Calculations on orthorhombic lead zirconium sulfide PbZrS3 (Pnma) with r²SCAN yield an elastic constant C44 of 13.9 GPa, an elastic constant C55 of 16.2 GPa and an elastic constant C66 of 28.6 GPa.

Calculations on Ni3Te2 (P21/m) with r²SCAN yield an elastic constant C44 of 30.1 GPa, an elastic constant C55 of 38.3 GPa, an elastic constant C66 of 36.9 GPa, an elastic constant C15 of -8.1 GPa, an elastic constant C25 of -7.6 GPa and an elastic constant C35 of -9.4 GPa.

Calculations on Co2Ga2Sn (P-3m1) with r²SCAN yield an elastic constant C11 of 209 GPa, an elastic constant C12 of 84.5 GPa, an elastic constant C13 of 66.1 GPa, an elastic constant C33 of 284 GPa, an elastic constant C44 of 53.0 GPa and an elastic constant C14 of 5.6 GPa.

With r2SCAN+rVV10 and r2SCAN, we obtain for tetragonal AgInGeSe4 (I-4) an elastic constant C11 of 46.4 GPa, an elastic constant C12 of 18.1 GPa, an elastic constant C13 of 30.7 GPa, an elastic constant C33 of 44.4 GPa, an elastic constant C44 of 20.7 GPa and an elastic constant C66 of 13.5 GPa.

Calculations on trigonal Sr3MnSb2O9 (P-3m1) with r2SCAN+U yield an elastic constant C11 of 249 GPa, an elastic constant C12 of 95.6 GPa, an elastic constant C13 of 91.8 GPa, an elastic constant C33 of 264 GPa, an elastic constant C44 of 69.4 GPa and an elastic constant C14 of 1.8 GPa.

With r²SCAN, we obtain for tetragonal yttrium iridium germanide Y5Ir4Ge10 (P4/mbm) an elastic constant C11 of 230 GPa, an elastic constant C12 of 72.3 GPa, an elastic constant C13 of 80.5 GPa, an elastic constant C33 of 211 GPa, an elastic constant C44 of 45.0 GPa and an elastic constant C66 of 71.0 GPa.

Calculations on tetragonal thulium telluride TmTe2 (P4/nmm) with r2SCAN+rVV10 yield an elastic constant C11 of 101 GPa, an elastic constant C12 of 71.2 GPa, an elastic constant C13 of 32.8 GPa, an elastic constant C33 of 135 GPa, an elastic constant C44 of 29.0 GPa and an elastic constant C66 of 26.8 GPa.

Calculations on tetragonal TiPd12Au3 intermetallic (P4/mmm) with r²SCAN yield an elastic constant C11 of 214 GPa, an elastic constant C12 of 166 GPa, an elastic constant C13 of 159 GPa, an elastic constant C33 of 219 GPa, an elastic constant C44 of 74.3 GPa and an elastic constant C66 of 83.4 GPa.

Calculations on orthorhombic magnesium hydride MgH2 (Pbca) with r²SCAN yield an elastic constant C44 of 35.1 GPa, an elastic constant C55 of 29.3 GPa and an elastic constant C66 of 36.5 GPa.

Calculations on monoclinic FeIr2 intermetallic (Cm) with r²SCAN yield an elastic constant C44 of 154 GPa, an elastic constant C55 of 150 GPa, an elastic constant C66 of 123 GPa, an elastic constant C15 of -32.4 GPa, an elastic constant C25 of 9.3 GPa and an elastic constant C35 of 32.7 GPa.

With r²SCAN, we obtain for Ba2In5Ga3 (P-4m2) an elastic constant C11 of 64.7 GPa, an elastic constant C12 of 35.6 GPa, an elastic constant C13 of 29.8 GPa, an elastic constant C33 of 80.1 GPa, an elastic constant C44 of 23.1 GPa and an elastic constant C66 of 28.3 GPa.

With r²SCAN, we obtain for rhombohedral lanthanum zinc ruthenium oxide La2ZnRuO6 (R-3) an elastic constant C11 of 274 GPa, an elastic constant C12 of 151 GPa, an elastic constant C13 of 118 GPa, an elastic constant C33 of 244 GPa, an elastic constant C44 of 53.0 GPa and an elastic constant C14 of 3.9 GPa.